Computed values

1. Ti4BBi2 (space group #140): DFT-r2SCAN N(EF) with SOC 0.57 per eV per atom
2. ordered Ba3RhI0.5Br1.5 (space group #12): r2SCAN+rVV10 N(EF) with SOC 0.56 per eV per atom
3. NiCu5Au6 (space group #71): DFT-r2SCAN N(EF) with SOC 0.35 per eV per atom
4. HfTi3Se (space group Pnma): DFT-r2SCAN N(EF) with SOC 0.78 per eV per atom
5. ordered Ba0.5Ca0.5Pt (space group #187): DFT-r2SCAN N(EF) with SOC 0.31 per eV per atom
6. ThBi2 (space group #129): r2SCAN+rVV10 N(EF) with SOC 0.40 per eV per atom
7. Hf3Zr3CrBi2 (space group #189): DFT-r2SCAN N(EF) with SOC 0.68 per eV per atom
8. NbW2Mo (space group #216): DFT-r2SCAN N(EF) with SOC 0.45 per eV per atom
9. Cr3Ta8O24 (space group #44): r2SCAN+U N(EF) with SOC 0.08 per eV per atom
10. Ce4FeBi2 (space group #139): r2SCAN+rVV10 N(EF) with SOC 0.86 per eV per atom
11. MoMnPt6 (space group P4/mmm): DFT-r2SCAN N(EF) with SOC 0.55 per eV per atom